First-principles data

| Crystal | Space group | Functional | Remark | Result |
|---|---|---|---|---|
| C15 TiCo₂ | Fd-3m | WC | - | cell volume V (24 atoms) 284.2 Å³; volume per atom 11.84 Å³ |
| AlIn₅P₃As₃ | Pm | PET-OMAD-S (machine-learned potential) | - | unit cell volume 310.3 Å³; number of atoms in the cell 12; volume per atom 25.86 Å³ |
| tenorite (CuO) | - | r2SCAN+D4 | - | volume of the unit cell (8 atoms) 85.36 Å³ |
| rubidium silver vanadium sulfide Rb₂AgVS₄ | Fddd | LAK | - | cell volume (Z = 8) 1851 Å³ |
| Ga₃TeSeS | Cm | LDA | - | volume of the unit cell (24 atoms) 595.4 Å³ |
| CaScPt2Ga2 | P-3m1 | PET-MAD-S 1.6 (machine-learned potential) | - | cell volume V (6 atoms) 115.4 Å³ |
| B4N3P | Imm2 | PBE+D3(BJ) | - | volume of the conventional unit cell 166.3 Å³; number of atoms in the cell 16 |
| intermetallic Cu₄Zn₃Al₂ | P-3m1 | r2SCAN | - | cell volume V (9 atoms) 115.0 Å³; volume per atom 12.78 Å³ |
| gallium scandium nitride Ga₂ScN₃ | I-4m2 | PET-OMAD-S (machine-learned potential) | - | cell volume (12 atoms) 147.4 Å³; volume per atom 12.28 Å³ |
| intermetallic LiZrPtGa | F-43m | rSCAN | - | cell volume 250.8 Å³; number of atoms in the cell 16 |
| scandium carbide Sc₃C₂ | P-3m1 | PET-MAD-S 1.6 (machine-learned potential) | doubtful: it relaxed to a cell whose proportions differ from the given one's by over 8% | cell volume 77.35 Å³; number of formula units Z 1 |
| intermetallic Ni₇Au | Fm-3m | MACE-MPA-0 (machine-learned potential) | - | unit cell volume 378.3 Å³; number of atoms in the cell 32; volume per atom 11.82 Å³ |
| zirconium iodide ZrI₂ | P6₃/mmc | rev-vdW-DF2 | - | unit cell volume (Z = 2) 182.9 Å³ |
| La₃GeTe₂ | P-3m1 | PET-OMAD-S (machine-learned potential) | - | cell volume V 192.4 Å³; number of formula units Z 1 |
| NbSnS₂Se₂ | C2/m | r2SCAN+D3(BJ) | - | unit cell volume (Z = 2) 282.4 Å³ |
| intermetallic RuCo₃Al₄ | P4/mmm | SevenNet-0 (machine-learned potential) | - | cell volume 97.49 Å³; number of formula units Z 1 |
| intermetallic YIrBi | F-43m | r2SCAN+rVV10 | - | unit cell volume 291.7 Å³; number of atoms in the cell 12; volume per atom 24.31 Å³ |
| zinc fluoride ZnF₂ | Fm-3m | HISS | - | unit cell volume 123.9 Å³; number of formula units Z 4 |
| cubic SrZrO3 | Pm-3m | PBE | - | unit cell volume (5 atoms) 72.77 Å³; volume per atom 14.55 Å³ |
| Sc₂O₂S | I4/mmm | MACE-MPA-0 (machine-learned potential) | - | unit cell volume (10 atoms) 140.5 Å³; volume per atom 14.05 Å³ |
| Na₂BaSrB₂O₆ | Cm | SevenNet-l3i5 (machine-learned potential) | - | volume of the conventional unit cell 322.1 Å³; number of formula units Z 2; volume per atom 13.42 Å³ |
| intermetallic Mg₄Pd₃ | R-3 | r2SCAN | - | volume of the conventional unit cell (hexagonal axes, 42 atoms) 686.7 Å³ |
| lithium magnesium silicide Li₆Mg₂Si₃ | Immm | r2SCAN | - | unit cell volume (Z = 2) 363.2 Å³ |
| intermetallic Na₃Hg | Fm-3m | rVV10 | - | unit cell volume 449.8 Å³; number of formula units Z 4; volume per atom 28.11 Å³ |
| Ir2Ga5 | C2/c | PBEsol | - | cell volume 447.2 Å³; number of formula units Z 4 |
| titanium molybdenum selenide TiMoSe₄ | P-6m2 | GFN1-xTB (tight binding) | doubtful: it relaxed to a cell whose proportions differ from the given one's by over 8% | unit cell volume (6 atoms) 119.0 Å³; volume per atom 19.83 Å³ |
| PdAuZn2Ge2 | R3m | PBEsol | - | unit cell volume (hexagonal axes) 320.3 Å³; number of atoms in the cell 18; volume per atom 17.79 Å³ |
| barium aluminum zirconium oxide Ba₃Al₂ZrO₈ | P-3m1 | r2SCAN | - | unit cell volume 213.4 Å³; number of atoms in the cell 14 |
| Sr₁₆Co₇AuMo₈O₄₈ | P-1 | r2SCAN+U | - | cell volume V (80 atoms) 1006 Å³ |
| tantalum nickel hydride Ta₂NiH | C2/m | r2SCAN | - | conventional cell volume 193.3 Å³; number of formula units Z 4 |
| Hf₁₂Te₃S | P1 | r2SCAN | - | unit cell volume 339.8 Å³; number of formula units Z 1 |
| rock-salt CdS | Fm-3m | LDA | - | cell volume (Z = 4) 151.7 Å³ |